Crystal & Symmetry & Theory & Remark & Result \\
\hline
RuMoSr$_{2}$Ba$_{2}$O$_{8}$ & Amm2 & LDA & - & unit-cell volume (Z = 2) 392.6 Å³; volume per atom 14.02 Å³ \\
SnGe$_{2}$SeTe$_{2}$ & P3m1 & PET-OMAD-S (machine-learned potential) & - & unit cell volume 157.6 Å³; number of atoms in the cell 6 \\
Pt3Cu2ZnH2 & P-3m1 & r2SCAN & - & cell volume 89.60 Å³; number of formula units Z 1 \\
C$_{10}$H$_{13}$NO$_{3}$ & P$\bar{1}$ & r2SCAN+rVV10 & - & cell volume V (54 atoms) 447.7 Å³ \\
PaSbO$_{5}$ & Cmce & r2SCAN & - & unit cell volume 781.8 Å³; number of formula units Z 8 \\
GaTl$_{2}$Pd$_{3}$Lu$_{3}$ & Amm2 & r2SCAN & - & volume of the unit cell (Z = 2) 366.7 Å³ \\
vacancy-ordered double perovskite SnCs$_{2}$I$_{6}$ & - & PBEsol & - & unit cell volume (36 atoms) 1540 Å³ \\
CdBi$_{2}$Te$_{3}$ & P$\bar{3}$m1 & r2SCAN & - & conventional cell volume 195.1 Å³; number of formula units Z 1 \\
Al$_{4}$In$_{2}$Sb$_{3}$As$_{3}$ & P3m1 & r2SCAN+D3(BJ) & - & conventional cell volume (12 atoms) 329.2 Å³; volume per atom 27.43 Å³ \\
CuAg$_{3}$La$_{4}$ & P4/mmm & PET-OMat-S (machine-learned potential) & - & unit cell volume 217.6 Å³; number of formula units Z 1 \\
LiPmGeO4 & Pbcn & r2SCAN & - & unit cell volume 324.0 Å³; number of formula units Z 4; volume per atom 11.57 Å³ \\
L11 CoPt & R-3m & MEAM (force field) & - & cell volume V (hexagonal axes) 81.72 Å³; number of formula units Z 3; volume per atom 13.62 Å³ \\
PdPtFe$_{2}$ & Pmmm & PBEsol & - & cell volume V 53.48 Å³; number of formula units Z 1 \\
AuAgIn4 & P4/mmm & SevenNet-l3i5 (machine-learned potential) & - & conventional cell volume 151.6 Å³; number of formula units Z 1 \\
Ta$_{3}$SbO$_{10}$ & Pm & MACE-MPA-0+D3(BJ) (machine-learned potential) & - & unit-cell volume (14 atoms) 197.1 Å³ \\
MgDy$_{2}$Se$_{4}$ & Fd$\bar{3}$m & r2SCAN & - & volume of the conventional unit cell 1565 Å³; number of atoms in the cell 56 \\
V$_{2}$Ba$_{3}$O$_{7}$ & I4/mmm & PBE+U & - & volume of the unit cell (24 atoms) 347.0 Å³ \\
MnSr$_{2}$SeO$_{6}$ & I4/m & vdW-DF2 & not the ground state & cell volume V 257.2 Å³; number of formula units Z 2 \\
TlHf$_{3}$C$_{2}$ & P6$_{3}$/mmc & PBEsol & - & cell volume V 188.0 Å³; number of atoms in the cell 12 \\
RuB$_{2}$ & Pmmn & PET-MAD-S 1.6 (machine-learned potential) & - & unit cell volume (6 atoms) 53.73 Å³ \\
Cu$_{2}$S & R$\bar{3}$m & PBEsol & - & unit cell volume (hexagonal axes) 351.6 Å³; number of atoms in the cell 18 \\
ZnPdY$_{2}$ & Fm$\bar{3}$m & r2SCAN & - & cell volume V 351.7 Å³; number of formula units Z 4; volume per atom 21.98 Å³ \\
CoLaGe & P4/nmm & r2SCAN & - & unit cell volume (6 atoms) 126.8 Å³ \\
HfSiTe & P4/nmm & PBEsol & - & cell volume (Z = 2) 125.6 Å³ \\
RbKMnBr5 & Pmmm & r2SCAN+U & - & volume of the unit cell 283.4 Å³; number of formula units Z 1 \\
HfZrBa$_{2}$O$_{6}$ & P4/mmm & PBE & - & cell volume V 150.1 Å³; number of formula units Z 1; volume per atom 15.01 Å³ \\
B2 RuNb & - & PBEsol & - & unit cell volume (Z = 1) 30.86 Å³ \\
YLaO$_{3}$ & P3m1 & PBEsol & - & unit cell volume (5 atoms) 73.12 Å³ \\
GaLuO3 & Cmcm & PBEsol & - & unit cell volume (20 atoms) 208.6 Å³; volume per atom 10.43 Å³ \\
Ag$_{2}$Si & R$\bar{3}$m & r2SCAN+rVV10 & - & volume of the conventional unit cell (hexagonal axes) 307.5 Å³; number of formula units Z 6; volume per atom 17.09 Å³ \\
ZrWN2 & P-3m1 & MACE-MPA-0 (machine-learned potential) & - & unit cell volume 44.80 Å³; number of atoms in the cell 4 \\
Lu2NiIrO6 & P21/c & r2SCAN+U & - & unit cell volume (20 atoms) 220.4 Å³ \\